{"formula": "TiIrGe", "sg": "No. 187", "xc": "DFT-HSE06", "remark": "without LO-TO splitting", "ω_max(Γ) [cm^-1]": 266}
{"formula": "YMgPt4Si2", "sg": "No. 38", "xc": "DFT-r2SCAN", "volume-normalised absorption cross-section of a small spherical particle in water over 400–700 nm [μm²/μm³]": 16, "volume-normalised absorption cross-section of a small spherical particle in water over 700–1350 nm [μm²/μm³]": 5.7}